hybrid DFT (HSE06) run on ZnBe2N2 (space group R-3m) finished: calculated bandgap energy = 1.72 eV